Simulation summary

PET-MAD-S 1.6 (machine-learned potential) gives Ag2MgGeSe4 (space group I-4) a min. optical phonon freq. at Γ (imag. as negative) of 22.69 cm-1.
GGA-PBEsol predicts that ordered Sc0.75Al0.25N (space group C2/m) has a min. optical phonon freq. at Γ (imag. as negative) of 200.3 cm-1, an average lattice thermal conductivity at 300 K of 15.80 W m-1 K-1 and a directionally averaged lattice thermal conductivity at 300 K without isotope scattering of 15.80 W m-1 K-1.
HSE predicts that GaRh2Mn (space group Fm-3m) (+1.5% uniaxial deformation along [001]) has a min. optical phonon freq. at Γ (imag. as negative) of 182.6 cm-1.
PET-MAD-S 1.6 (machine-learned potential) predicts that TiPtAg (space group P4/nmm) has a min. optical phonon freq. at Γ (imag. as negative) of 72.04 cm-1.
r²SCAN predicts that CoMo2Ti3 (space group P4/mmm) has a min. optical phonon freq. at Γ (imag. as negative) of 82.70 cm-1.
r²SCAN predicts that LiZnPO4 (space group I-4) (+1% uniaxial strain along [100], other dimensions held) has a min. optical phonon freq. at Γ (imag. as negative) of 172.4 cm-1, a relative permittivity εr (electronic contribution, averaged over directions) of 2.586 and a directionally averaged long-wavelength refractive index of 1.608.
r2SCAN+D3(BJ) gives InGa3Te2S2 (space group P3m1) (at 1.5 GPa) a min. optical phonon freq. at Γ (imag. as negative) of 25.18 cm-1.
r²SCAN predicts that Al3WHf2 (space group R-3m) (+3% uniaxial deformation along [0001]) has a min. optical phonon freq. at Γ (imag. as negative) of 106.1 cm-1.